First-principles data

Crystal & Space group & Method & Remark & Net moment [μB/formula unit] \\
\hline
AgPN$_{2}$ & I$\bar{4}$2d & r²SCAN & - & 0.00 \\
Ta$_{2}$VB$_{4}$ & Immm & r²SCAN & the magnetic order is undecided & 0.06 \\
Ni$_{9}$Co$_{2}$O$_{12}$ & C2/m & r2SCAN+U & - & 0.00 \\
rock-salt EuTe & - & r²SCAN & - & 7.0 \\
La$_{3}$GaSe$_{6}$ & Cmc2$_{1}$ & r2SCAN+rVV10 & - & 0.00 \\
Zr$_{2}$Co$_{2}$Ga & Immm & r²SCAN & - & 1.56 \\
Ho2Ag3Cd2Al & R-3m & r²SCAN & 4f moments left out & 0.00 \\
Cs2Cu2SnO4 & C2 & r²SCAN & - & 0.00 \\
Li2MnCrO4 & C2/c & r²SCAN & - & 0.00 \\
CsZrI$_{2}$F$_{5}$ & P2/m & r2SCAN+rVV10 & - & 0.00 \\
CaPt$_{2}$Zn$_{3}$ & P6/mmm & r²SCAN & - & 0.00 \\
HfMo$_{2}$Fe$_{9}$ & R$\bar{3}$m & r²SCAN & - & 20.82 \\
MgCdS$_{2}$ & R3m & r2SCANh & - & 0.00 \\
Rb$_{16}$K$_{15}$InO$_{8}$Cl$_{16}$ & Cm & r2SCAN+rVV10 & - & 0.00 \\
Ca3Co2O5 & P2/m & r2SCAN+U & - & 0.00 \\
SrAl$_{2}$S$_{4}$ & I$\bar{4}$ & HSEsol & - & 0.00 \\
ZrTeS & P3m1 & rev-vdW-DF2 & - & 0.00 \\
(HF)$_{3}$(NF$_{3}$) & P2$_{1}$ & r2SCAN+D4 & - & 0.00 \\
BiSb2S5 & Ama2 & r2SCAN+rVV10 & - & 0.00 \\
ZnGa$_{2}$SnAs$_{4}$ & I$\bar{4}$2m & r²SCAN & - & 0.00 \\
Ta5PtZn2 & P-4m2 & r²SCAN & - & 0.00 \\
ScVSi & Pnma & GGA-PBE & - & 0.00 \\
GdTaO4 & P2/c & HSE & other calculations of this phase find no net moment & 7.00 \\
Na$_{3}$LiNp$_{3}$Se$_{8}$ & R$\bar{3}$m & r2SCAN+rVV10 & - & 0.00 \\
MnP-type CrAs & - & GGA-PBE & - & 0.00 \\
BaHf(BO$_{3}$)$_{2}$ & R$\bar{3}$ & r²SCAN & - & 0.00 \\
FeCo$_{2}$InN & P4/mmm & PBEsol+SOC & - & 3.09 \\
Ge3SiO8 & P21/c & r2SCANh & - & 0.00 \\
MnGeS$_{3}$ & Cmcm & GGA-PBEsol & another spin order may be lower & 3.16 \\
paraelectric SbSI & - & r2SCAN+D4 & - & 0.00 \\
CuGeAsSe & Pca2$_{1}$ & r2SCAN+rVV10 & - & 0.00 \\
AgFeF$_{4}$ & Cmmm & GGA-PBEsol & - & 0.00 \\